First-principles data

YSe2 [P21/c], (100) surface, ending in half a plane of Se over Y, from the bulk band edges | HSE06 hybrid DFT | surface electron affinity 5.44 eV
hexagonal HfZrAl [P6_3/mmc, no. 194] | DFT (PBEsol) | bulk modulus 114 GPa
monoclinic NaBS2O8 [P2/c, no. 13], F atom occupying an O lattice site (FO), Wyckoff position 4g (0.16, 0.15, 0.99), chemical potential limit giving the lowest defect formation energy | r²SCAN with HSE06 band edges | formation energy with Fermi level at valence band top (charge +1) -1.52 eV | formation energy with Fermi level at valence band top (charge 0) 1.55 eV | formation energy with Fermi level at valence band top (charge -1) 6.23 eV
tetragonal IrZnGa4 [I4/mcm, no. 140] | r2SCAN meta-GGA | states at the Fermi level per eV per atom of its element (Ir 5d) 0.41 | states at the Fermi level per eV per atom of its element (Zn 3d) 0.021 | states at the Fermi level per eV per atom of its element (Ga 4s) 0.092 | states at the Fermi level per eV per atom of its element (Ga 4p) 0.35
ZrCr2 [Cmcm] | r2SCAN meta-GGA | interband ε2 (3 eV) 16 | interband ε2 (5 eV) 10
rhabdophane-type samarium orthophosphate [P6_422, no. 181] | r2SCAN meta-GGA | mean Bader charge (Sm) 2.34 e | mean Bader charge (P) 3.88 e | mean Bader charge (O) -1.56 e
monoclinic Ru4Rh2Pt3 [C2/m, no. 12] | r2SCAN meta-GGA | nearest neighbours (Ru–Ru) 2.58 Å | nearest neighbours (Ru–Rh) 2.61 Å | nearest neighbours (Pt–Pt) 2.71 Å
cubic Ti6Ir7Al16 [Fm-3m, no. 225], As atom occupying an Al lattice site (AsAl) (13-fold site), 1 out of 16 | DFT (PBEsol) | density of states within about 0.4 eV of the Fermi level 0.464 states/eV per atom
tetragonal barium bismuth tantalate (BaBi2Ta2O9) [I4/mmm, no. 139], free holes | r²SCAN + SOC | Seebeck coefficient at 900 K (doping 1e+18 per cm³) 784 μV/K | Seebeck coefficient at 900 K (doping 1e+19 per cm³) 586 μV/K | Seebeck coefficient at 900 K (doping 1e+20 per cm³) 388 μV/K | Seebeck coefficient at 900 K (doping 1e+21 per cm³) 197 μV/K
rhombohedral Y4Rh3 [R-3m, no. 166] | r2SCAN meta-GGA (remark: metallic, and in good metals electrons carry most of the heat) | bulk over shear modulus 2.73 | longitudinal sound speed 4.39 km/s | transverse sound speed 2.18 km/s | mean sound speed 2.45 km/s | Debye temperature 258 K | minimum lattice thermal conductivity 0.61 W/(m K)
triclinic ZnInAlTe3Se [P1, no. 1], free holes | HSE06 + SOC | Seebeck coefficient at 900 K (doping 1e+18 per cm³) 628 μV/K | Seebeck coefficient at 900 K (doping 1e+19 per cm³) 432 μV/K | Seebeck coefficient at 900 K (doping 1e+20 per cm³) 254 μV/K | Seebeck coefficient at 900 K (doping 1e+21 per cm³) 120 μV/K
hexagonal ZrAuZn [P-6m2, no. 187] | r2SCAN meta-GGA | interband ε2 (0.5 eV) 55 | interband ε2 (0.75 eV) 42 | interband ε2 (1 eV) 26 | interband ε2 (1.25 eV) 25 | interband ε2 (1.5 eV) 21 | interband ε2 (2 eV) 21
orthorhombic Ni2PtGe [Cmcm, no. 63] | r2SCAN meta-GGA | field gradient Vzz (Ni) -1.74 ×10²¹ V/m² | field gradient's asymmetry (Ni) 0.34 | quadrupole coupling size (Ni) 6.82 MHz | highest NQR line (Ni) 3.48 MHz | field gradient Vzz (Ge) 1.83 ×10²¹ V/m²
hexagonal Hf6CoSe2 [P-62m, no. 189] | WC (remark: doubtful: it includes the strain energy of another functional's geometry) | formation energy -0.67 eV/atom
tetragonal Sr2Au4Ge3Sb [P-4m2, no. 115] | r2SCAN meta-GGA | unscreened plasma energy of free electrons 4.40 eV | least unscreened plasma energy over polarisations 3.91 eV | lowest plasmon 12.41 eV | plasmonic quality −ε1/ε2 at 633 nm 0.27 | sunlight absorbed by an opaque piece 40 % | daylight through a 10 nm film 35 %
orthorhombic Sc2InSi [Amm2, no. 38] | r2SCAN meta-GGA | permittivity at 633 nm (ε1) 7.6 | permittivity at 633 nm (ε2) 15
NaB15 [I212121] | r2SCAN meta-GGA | elastic constant (C44) 173 GPa | elastic constant (C55) 161 GPa | elastic constant (C66) 260 GPa
rhombohedral Hf4N3 [R3m, no. 160], Ti atom occupying a Hf lattice site (TiHf) (site 2 of 4), 1 out of 16 | DFT (PBEsol) | lattice constant a 3.154 Å | lattice constant c 31.31 Å | mean distance from the doped site to its 3 nearest neighbours 2.086 Å | change in volume per atom -1.020 %
rhombohedral CaSb2Te4 [R-3m, no. 166], temperature: 600, bands: hse06, carriers: holes, doping: 19 | AMSET without the carriers' screening of phonons (r²SCAN's bands fitted to HSE06's, with spin-orbit coupling) | Seebeck coefficient with 10¹⁹ holes per cm³ at 600 K by AMSET 283 μV/K | peak power factor with holes at 600 K by AMSET 4.1 μW/(cm K²) | peak power factor with holes at 600 K by AMSET along the best axis 5.6 μW/(cm K²) | ratio of the best axis's peak power factor with holes at 600 K by AMSET to the worst axis's at that doping 5.2 | peak figure of merit with holes at 600 K for an assumed lattice 0.21
hexagonal C (0001)/rhombohedral In5Cl9 (11-20) interface | r²SCAN+rVV10 with HSE06 band edges (remark: this method failed a lab check: a barrier's change between two metals on one substrate) | electron barrier 0.938 eV | hole barrier 2.74 eV
rhombohedral LiTaTeO6 [R3, no. 146] | r2SCAN meta-GGA | electron mass (in the ab plane) 0.67 m_e | electron mass (along c) 0.61 m_e
monoclinic La3Ru2In3 [C2/m, no. 12] | r2SCAN meta-GGA | states at the Fermi level per eV per atom of its element (La 5d) 0.35 | states at the Fermi level per eV per atom of its element (La 4f) 0.072 | states at the Fermi level per eV per atom of its element (Ru 4d) 0.62 | states at the Fermi level per eV per atom of its element (In 5s) 0.050 | states at the Fermi level per eV per atom of its element (In 5p) 0.34
trigonal MoTeSe [P-3m1, no. 164] | HSE06 hybrid DFT | theoretical least direct gap 1.63 eV | theoretical band gap with spin-orbit coupling 0.93 eV | theoretical least direct gap with spin-orbit coupling 1.51 eV
hexagonal Si3N4 (11-20)/TiO2 (110) (P4_2/mnm) stack | r²SCAN+rVV10 with HSE06 band edges | valence offset (film less substrate) -0.36 eV | conduction offset (film less substrate) 2.05 eV
cubic InP (110)/tetragonal AgInS2 (110) stack, coincidence cell 2 | HSE06 hybrid DFT (remark: not checked against measurements) | valence offset (film less substrate) 0.45 eV | conduction offset (film less substrate) 0.38 eV
hexagonal zirconium mononitride (ZrN) [P-62m, no. 189], +2.4% equibiaxial strain in (0001) | r²SCAN+rVV10 | density of states within about 0.2 eV of the Fermi level 0.657 states/eV per atom
chalcopyrite AgAlTe2 (103)/monoclinic Ga2O3 (100) stack | r²SCAN+rVV10 with HSE06 band edges | valence offset (film less substrate) 2.80 eV | conduction offset (film less substrate) 0.598 eV
monoclinic Sr2Pd3Ge2 [C2/m, no. 12] | r2SCAN meta-GGA | plasma frequency 3.19 eV | rms Fermi velocity 6.35 ×10⁵ m/s | resistivity times mean free path 32.6 ×10⁻¹⁶ Ω m² | lowest plasma frequency 0.86 eV | highest plasma frequency 4.98 eV | resistivity times mean free path along best axis 13.6 ×10⁻¹⁶ Ω m²
β-gallium(III) oxide, Zn–Cl complex (ZnGa–ClO) | HSE06 hybrid DFT | binding energy (positive if they attract) (Cl_O(+1) + Zn_Ga(+1) → Cl_O–Zn_Ga(+2)) 0.18 eV | binding energy (positive if they attract) (Cl_O(+1) + Zn_Ga(0) → Cl_O–Zn_Ga(+1)) 0.54 eV | binding energy (positive if they attract) (Cl_O(+1) + Zn_Ga(-1) → Cl_O–Zn_Ga(0)) 0.99 eV
non-crystalline Ti–La–Al–Nb–O (16.3 at.% Ti, 6.9 at.% La, 6.2 at.% Al, 5.2 at.% Nb and 65.3 at.% O) | r²SCAN+rVV10 (remark: a learned potential made the glass) | density 4.48 g/cm³
orthorhombic Cs2AgVS4 [Fddd, no. 70] | r²SCAN + SOC | valence spin splitting 0.00 meV | valence spin splitting coefficient α 0.00 eV Å | conduction spin splitting 0.00 meV | conduction spin splitting coefficient α 0.00 eV Å
alpha-NaOH [Cmcm] | r²SCAN+rVV10 (remark: has imaginary modes; without LO-TO splitting) | highest zone-center phonon 3790 cm-1